Computed values

We ran GGA-PBEsol on Cu3ScGa2O6 in C2/m and found that its Ga–neighbour distance averaged over the 6 closest atoms is 2.000 Å and its Sc–neighbour distance averaged over the 6 closest atoms is 2.108 Å.